Simulation summary

r²SCAN run on CuEuSn2 (space group Cmcm, #63) finished: second-order elastic constant C44 = 40.1 GPa, second-order elastic constant C55 = 39.1 GPa, second-order elastic constant C66 = 25.1 GPa